{"compound": "NaSb", "space_group": "P21/c", "system": "on the r2SCAN+rVV10 structure", "method": "B3LYP", "calculated smallest direct gap [eV]": 1.52, "lab value": "band gap 0.82 eV"}
{"compound": "ordered Hf0.25Zr0.75O2", "space_group": "P-1", "method": "DFT (r2SCAN)", "calculated smallest direct gap [eV]": 4.28, "calculated E_g^SOC [eV]": 4.23}
{"compound": "InAlO3", "space_group": "Pna21", "method": "hybrid DFT (HSE06)", "calculated smallest direct gap [eV]": 4.00}
{"compound": "Ti2Sn3O10", "space_group": "Cmm2", "method": "hybrid DFT (HSE06)", "calculated smallest direct gap [eV]": 3.59, "calculated E_g^SOC [eV]": 3.60, "calculated E_g^dir (with SOC) [eV]": 3.60}
{"compound": "HgPoI", "space_group": "C2/m", "method": "hybrid DFT (HSE06)", "calculated smallest direct gap [eV]": 1.02, "calculated E_g^SOC [eV]": 0.58, "calculated E_g^dir (with SOC) [eV]": 0.81}
{"compound": "ThOI2", "space_group": "P63/mmc", "method": "HSE06+D3", "calculated smallest direct gap [eV]": 2.30, "calculated E_g^SOC [eV]": 1.88, "mass density [g/cm^3]": 7.63, "decomposition energy ΔE_d (compound minus competing phases) [meV per atom]": -37}
{"compound": "Rb3GaSb2", "space_group": "Ibam", "method": "r²SCAN+rVV10", "calculated smallest direct gap [eV]": 0.82, "calculated E_g^SOC [eV]": 0.74}
{"compound": "C11H10N2O3", "space_group": "P-1", "method": "r²SCAN+rVV10", "calculated smallest direct gap [eV]": 2.48}
{"compound": "Y3FeO6", "space_group": "Cmc21", "method": "r²SCAN+U", "calculated smallest direct gap [eV]": 3.40}
{"compound": "Rb2K2Ge8Si", "space_group": "I4mm", "method": "r²SCANh", "calculated smallest direct gap [eV]": 1.92, "mass density [g/cm^3]": 3.44, "decomposition energy ΔE_d (compound minus competing phases) [meV per atom]": 63}
{"compound": "Ni3Mn(PO4)4", "space_group": "Pm", "method": "hybrid DFT (HSE06)", "calculated smallest direct gap [eV]": 0.73}
{"compound": "C6H12O4S", "space_group": "P21", "method": "hybrid DFT (HSE06)", "calculated smallest direct gap [eV]": 5.57, "calculated E_g^SOC [eV]": 5.31}
{"compound": "Ba2CoWO6", "space_group": "Fm-3m", "method": "r²SCAN0", "calculated smallest direct gap [eV]": 4.70}
{"compound": "BaSi2As2", "space_group": "P42mc", "method": "hybrid DFT (HSE06)", "calculated smallest direct gap [eV]": 0.91, "calculated E_g^SOC [eV]": 0.81}
{"compound": "RbKNaH3", "space_group": "P21/m", "method": "hybrid DFT (HSE06)", "calculated smallest direct gap [eV]": 4.27, "calculated E_g^SOC [eV]": 4.10}
{"compound": "B1 lead selenide", "system": "on the r2SCAN+rVV10 structure", "method": "QSGW", "calculated smallest direct gap [eV]": 1.00, "lab value": "smallest direct gap 0.29 eV (rocksalt, 300 K, direct)"}